DFT results

crystal; space group; functional; splitting of the top two valence bands [eV]
Cs2KP; P63/mmc; r²SCAN+rVV10; 0.00
Sr2MoO5; P1, triclinic; r2SCAN meta-GGA; 0.00
BaPb2HgF8; Pmmm, orthorhombic; r2SCAN meta-GGA; 0.11
K2UO2Se2; C2/m; r2SCAN meta-GGA; 0.16